r²SCAN predicts that a thin film exposing the (110) face of VRu (approx. thickness 8 Å, Mn instead of the outermost Ru) (remark: doubtful) has a magnetization M of 0.08 μB/atom.
r2SCAN with HSE06 band edges gives Sn on As's site in Ti2Ru3As2 in R3m (site 3a at 0 0 0.25, in the growth that favours it most) a formation energy (EF = Eg/2) of 0.41 eV.